DFT results

Formula  Symmetry  System  Functional  Result
tetragonal V3S  P42/nbc, #133  -  DFT-r2SCAN  mean linear thermal expansion at 300 K 8.2 ppm/K; mean linear thermal expansion from 300 to 1000 K 9.2 ppm/K; fully quasi harmonic thermal expansion at 300 K 8.5 ppm/K; electrons part of thermal expansion 0.1 ppm/K; mean Gruneisen parameter at 300 K 1.74; thermal pressure at 300 K 5.1 MPa/K
orthorhombic CuMnSbS4  Imma, #74  121Sb Mössbauer spectrum  DFT-r2SCAN  isomer shift against InSb (Sb) -2.80 mm/s; quadrupole coupling (Sb) -1.01 mm/s; field gradient Vzz (Sb) 2.30 ×10²¹ V/m²; field gradient's asymmetry (Sb) 0.40
monoclinic Hf3CoSi3  C2/m, #12  -  DFT-r2SCAN  electrons per atom (filled shells, Hf 5d) 3.2; band centre from the Fermi level (filled shells, Hf 5d) -2.66 eV; electrons per atom (filled shells, Co 3d) 8.0; band centre from the Fermi level (filled shells, Co 3d) -2.29 eV; electrons per atom (filled shells, Si 3p) 3.0; band centre from the Fermi level (filled shells, Si 3p) -3.96 eV
monoclinic Al2Si2O7 (001)  C2/c, #15  Al-terminated, with 2 O beneath, from the bulk band edges  DFT-HSE06  surface ionization energy 7.81 eV